m-zirconium(IV) oxide, N incorporated on the O sublattice, site 4e at 0.05 0.76 0.02, in the growth that favours it most; r2SCAN with HSE06 band edges (remark: further charges may be stable); midgap formation energy 1.22 eV
Cu2CdSiTe2S2 [Fmm2], F incorporated on the S sublattice, in the growth that favours it most; r2SCAN with HSE06 band edges; midgap formation energy 1.20 eV